DFT results

| Formula | Symmetry | Theory | Unit cell volume [Å³] | Number of formula units Z | Volume per atom [Å³] |
|---|---|---|---|---|---|
| ZnHgS2 | P-4m2 | Stillinger-Weber (force field) | 89.23 | 1 | 22.31 |